formula, symmetry, method, real part of the dielectric function at 633 nm, imaginary permittivity ε″ at 633 nm
PdIn6Bi2, P-62m, r2SCAN+rVV10, -22, 32
ordered Zr0.5Ti0.5Cr2, "F-43m, cubic", r²SCAN, 0.03, 33
Sr4Ca3Sn3N2, "Cmmm, orthorhombic", r²SCAN, 7.9, 11
Ti4PdN2, Cmcm, r²SCAN, -1.9, 19